DFT results

SrVHO$_{2}$ [P4/mmm] by DFT-r2SCAN -> minimum vanadium–hydrogen bond distance d$_{min}$ 1.83 Å, minimum vanadium–oxygen bond distance d$_{min}$ 1.96 Å, minimum strontium–oxygen bond distance d$_{min}$ 2.69 Å
NbP2O7 [P21] by DFT-r2SCAN -> minimum phosphorus–oxygen bond distance d$_{min}$ 1.50 Å, minimum niobium–oxygen bond distance d$_{min}$ 2.00 Å
Y$_{2}$PtGa$_{3}$ intermetallic [Cm] by DFT-r2SCAN -> minimum platinum–gallium bond distance d$_{min}$ 2.54 Å, NN Ga–Ga separation 2.59 Å, minimum yttrium–platinum bond distance d$_{min}$ 3.00 Å, minimum yttrium–gallium bond distance d$_{min}$ 3.02 Å
Na2MnSi2O6 [Pnnm] by r2SCAN+U -> minimum silicon–oxygen bond distance d$_{min}$ 1.60 Å, minimum manganese–oxygen bond distance d$_{min}$ 2.14 Å, minimum sodium–oxygen bond distance d$_{min}$ 2.16 Å
NaPt$_{2}$Ga$_{2}$ intermetallic [P4/mbm] by DFT-r2SCAN -> minimum platinum–gallium bond distance d$_{min}$ 2.59 Å, NN Na–Na separation 2.77 Å
Pd$_{2}$Pt$_{3}$Cu$_{2}$ intermetallic [C2/m] by DFT-r2SCAN -> minimum palladium–copper bond distance d$_{min}$ 2.64 Å, minimum platinum–copper bond distance d$_{min}$ 2.67 Å
ScRhInAl$_{4}$ intermetallic [P4/mmm] by DFT-r2SCAN -> minimum rhodium–aluminum bond distance d$_{min}$ 2.52 Å, minimum indium–aluminum bond distance d$_{min}$ 2.98 Å, minimum scandium–aluminum bond distance d$_{min}$ 2.98 Å
scandium niobium nitride (Sc$_{3}$NbN$_{4}$) [Cmmm] by DFT-r2SCAN -> minimum niobium–nitrogen bond distance d$_{min}$ 2.19 Å, minimum scandium–nitrogen bond distance d$_{min}$ 2.23 Å
LaRhAu$_{2}$ intermetallic [I4/mmm] by DFT-r2SCAN -> NN Au–Au separation 2.85 Å, minimum lanthanum–rhodium bond distance d$_{min}$ 2.85 Å
NiPd$_{6}$Cu intermetallic [C2/m] by DFT-r2SCAN -> minimum nickel–palladium bond distance d$_{min}$ 2.67 Å, NN Pd–Pd separation 2.69 Å, minimum palladium–copper bond distance d$_{min}$ 2.70 Å
Mn$_{2}$AsO$_{6}$ [P4$_{2}$/mnm] by r2SCAN+U -> minimum arsenic–oxygen bond distance d$_{min}$ 1.83 Å, minimum manganese–oxygen bond distance d$_{min}$ 1.92 Å
silver copper nickel chloride (AgCu$_{2}$NiCl$_{6}$) [R$\bar{3}$] by r2SCAN+U -> minimum copper–chlorine bond distance d$_{min}$ 2.21 Å, minimum nickel–chlorine bond distance d$_{min}$ 2.42 Å, minimum silver–chlorine bond distance d$_{min}$ 2.73 Å
tetragonal CoSe [P4/nmm] by r2SCAN+rVV10 -> minimum cobalt–selenium bond distance d$_{min}$ 2.34 Å
LaMgCu$_{2}$ intermetallic [P6$_{3}$/mmc] by DFT-r2SCAN -> minimum magnesium–copper bond distance d$_{min}$ 2.69 Å, minimum lanthanum–copper bond distance d$_{min}$ 2.88 Å
MgPd$_{2}$ intermetallic [Pnma] by DFT-r2SCAN -> minimum magnesium–palladium bond distance d$_{min}$ 2.67 Å
NiAs-type MgTe [P6$_{3}$/mmc] by r2SCAN+rVV10 -> minimum magnesium–tellurium bond distance d$_{min}$ 2.96 Å
thallium yttrium titanium sulfide (Tl$_{2}$Y$_{2}$TiS$_{6}$) [C2/m] by r2SCAN+rVV10 -> minimum titanium–sulfur bond distance d$_{min}$ 2.47 Å, minimum yttrium–sulfur bond distance d$_{min}$ 2.72 Å, minimum thallium–sulfur bond distance d$_{min}$ 3.11 Å
Hf$_{3}$Mo$_{2}$Ga$_{3}$ intermetallic [P6$_{3}$/mcm] by DFT-r2SCAN -> NN Mo–Mo separation 2.64 Å, minimum hafnium–gallium bond distance d$_{min}$ 2.73 Å
C$_{18}$H$_{14}$F$_{2}$N$_{2}$Si [P$\bar{1}$] by r2SCAN+rVV10 -> minimum hydrogen–carbon bond distance d$_{min}$ 1.08 Å, NN N–N separation 1.26 Å, NN C–C separation 1.38 Å, minimum silicon–fluorine bond distance d$_{min}$ 1.61 Å
Ba5Si2Te [I4/mcm] by DFT-r2SCAN -> NN Si–Si separation 2.59 Å, minimum barium–silicon bond distance d$_{min}$ 3.35 Å, minimum barium–tellurium bond distance d$_{min}$ 3.71 Å
AgMn(SeO$_{4}$)$_{2}$ [P$\bar{1}$] by DFT-r2SCAN -> minimum selenium–oxygen bond distance d$_{min}$ 1.62 Å, minimum manganese–oxygen bond distance d$_{min}$ 1.92 Å, minimum silver–oxygen bond distance d$_{min}$ 2.73 Å
UVP [Pnma] by DFT-r2SCAN -> minimum vanadium–phosphorus bond distance d$_{min}$ 2.42 Å, NN U–U separation 2.60 Å
Sc$_{2}$Au intermetallic [Pnma] by DFT-r2SCAN -> minimum scandium–gold bond distance d$_{min}$ 2.70 Å
sodium samarium yttrium sulfide (Na$_{3}$SmY$_{2}$S$_{6}$) [C2/m] by DFT-r2SCAN -> minimum yttrium–sulfur bond distance d$_{min}$ 2.75 Å, minimum samarium–sulfur bond distance d$_{min}$ 2.80 Å, minimum sodium–sulfur bond distance d$_{min}$ 2.90 Å
HoAl$_{3}$ intermetallic [R$\bar{3}$m] by DFT-r2SCAN -> NN Al–Al separation 2.71 Å, minimum holmium–aluminum bond distance d$_{min}$ 2.95 Å
RbReF6 [R-3m] by DFT-r2SCAN -> minimum rhenium–fluorine bond distance d$_{min}$ 1.89 Å, minimum rubidium–fluorine bond distance d$_{min}$ 2.95 Å
La2AuAl3 [P63/mmc] by DFT-r2SCAN -> minimum gold–aluminum bond distance d$_{min}$ 2.78 Å, NN La–La separation 3.03 Å
SrPd$_{2}$Ag$_{10}$ intermetallic [Fmmm] by DFT-r2SCAN -> minimum palladium–silver bond distance d$_{min}$ 2.73 Å, NN Ag–Ag separation 2.75 Å, minimum strontium–silver bond distance d$_{min}$ 3.32 Å
Sc2RuZn3 [R-3m] by DFT-r2SCAN -> NN Zn–Zn separation 2.54 Å, minimum ruthenium–zinc bond distance d$_{min}$ 2.62 Å, minimum scandium–ruthenium bond distance d$_{min}$ 2.97 Å
rubidium potassium thallium telluride (RbKTl$_{2}$Te$_{2}$) [P$\bar{3}$m1] by r2SCAN+rVV10 -> minimum thallium–tellurium bond distance d$_{min}$ 3.32 Å, minimum potassium–thallium bond distance d$_{min}$ 3.72 Å, minimum rubidium–potassium bond distance d$_{min}$ 3.76 Å
lithium silver fluoride (LiAgF$_{4}$) [C2/m] by DFT-r2SCAN -> minimum lithium–fluorine bond distance d$_{min}$ 1.92 Å, minimum silver–fluorine bond distance d$_{min}$ 1.93 Å
Zn$_{2}$SiTe$_{4}$ [I$\bar{4}$2m] by r2SCAN+rVV10 -> minimum silicon–tellurium bond distance d$_{min}$ 2.53 Å, minimum zinc–tellurium bond distance d$_{min}$ 2.64 Å